compound	space group	functional	result
LaNi8P5	Pmmn	r²SCAN	field gradient Vzz (La) -5.77 ×10²¹ V/m²; field gradient's asymmetry (La) 0.09; quadrupole coupling size (La) 28.8 MHz; highest NQR line (La) 6.16 MHz
K2CdPdO4	P2/m	r²SCAN	field gradient Vzz (Cd) 17.1 ×10²¹ V/m²; field gradient's asymmetry (Cd) 0.18
EuPd2In7	I4/mmm	r²SCAN	field gradient Vzz (Eu) 1.99 ×10²¹ V/m²; field gradient's asymmetry (Eu) 0.02; quadrupole coupling size (Eu) 43.4 MHz; highest NQR line (Eu) 13.0 MHz; field gradient Vzz (Pd) -2.15 ×10²¹ V/m²; field gradient's asymmetry (Pd) 0.00
YZr$_{3}$Zn$_{8}$	P3m1	r²SCAN	field gradient Vzz (Y) 0.90 ×10²¹ V/m²; field gradient's asymmetry (Y) 0.00
La$_{2}$Ir$_{3}$PtSb$_{4}$	P$\bar{4}$m2	r²SCAN	field gradient Vzz (La) -1.12 ×10²¹ V/m²; quadrupole coupling size (La) 5.58 MHz; highest NQR line (La) 1.19 MHz
ScNiAs$_{2}$	P4/nmm	r²SCAN	field gradient Vzz (Sc) -0.82 ×10²¹ V/m²; field gradient's asymmetry (Sc) 0.00; quadrupole coupling size (Sc) 4.37 MHz; highest NQR line (Sc) 0.936 MHz; field gradient Vzz (Ni) 3.05 ×10²¹ V/m²; field gradient's asymmetry (Ni) 0.00
Ag$_{2}$BiMnS$_{4}$	Pmn2$_{1}$	r²SCAN	field gradient Vzz (Mn) 0.45 ×10²¹ V/m²; field gradient's asymmetry (Mn) 0.41; quadrupole coupling size (Mn) 3.59 MHz; highest NQR line (Mn) 1.04 MHz
La3PI3	I4132	r²SCAN+rVV10	field gradient Vzz (I) 7.34 ×10²¹ V/m²; field gradient's asymmetry (I) 0.49; quadrupole coupling size (I) 122 MHz; highest NQR line (I) 35.1 MHz
C$_{5}$H$_{11}$KO$_{8}$S	P2$_{1}$	r²SCAN+rVV10	field gradient Vzz (K) 0.88 ×10²¹ V/m²; field gradient's asymmetry (K) 0.45; quadrupole coupling size (K) 1.28 MHz; highest NQR line (K) 0.659 MHz; field gradient Vzz (S) -2.88 ×10²¹ V/m²; field gradient's asymmetry (S) 0.33
La2Ni9Al16	Immm	r²SCAN	field gradient Vzz (La) -8.94 ×10²¹ V/m²; field gradient's asymmetry (La) 0.01; quadrupole coupling size (La) 44.6 MHz; highest NQR line (La) 9.55 MHz
Sr$_{3}$NiAg	C2/m	r²SCAN	field gradient Vzz (Ag) -3.86 ×10²¹ V/m²; field gradient's asymmetry (Ag) 0.01
TaPt$_{8}$Zn$_{2}$	C2/m	r²SCAN	field gradient Vzz (Ta) -4.71 ×10²¹ V/m²; field gradient's asymmetry (Ta) 0.88; quadrupole coupling size (Ta) 361 MHz; highest NQR line (Ta) 70.9 MHz; field gradient Vzz (Zn) -2.19 ×10²¹ V/m²; field gradient's asymmetry (Zn) 0.45
V$_{2}$CrNi$_{9}$	P4/mmm	r²SCAN	field gradient Vzz (V) 0.00 ×10²¹ V/m²; field gradient Vzz (Cr) -1.20 ×10²¹ V/m²; field gradient's asymmetry (Cr) 0.00; quadrupole coupling size (Cr) 4.37 MHz; highest NQR line (Cr) 2.18 MHz
Ta$_{2}$Co$_{3}$Ni$_{3}$	Pmmm	r²SCAN	field gradient Vzz (Ta) 0.52 ×10²¹ V/m²; field gradient's asymmetry (Ta) 0.93; quadrupole coupling size (Ta) 39.9 MHz; highest NQR line (Ta) 7.75 MHz
Sc$_{3}$AuCN	P$\bar{3}$m1	r²SCAN	field gradient Vzz (C) 0.87 ×10²¹ V/m²; field gradient's asymmetry (C) 0.00; field gradient Vzz (N) 0.07 ×10²¹ V/m²; field gradient's asymmetry (N) 0.00; quadrupole coupling size (N) 0.033 MHz; highest NQR line (N) 0.025 MHz
BaAuGa3	I4mm	r²SCAN	field gradient Vzz (Ba) 6.08 ×10²¹ V/m²; field gradient's asymmetry (Ba) 0.00; quadrupole coupling size (Ba) 34.7 MHz; highest NQR line (Ba) 17.3 MHz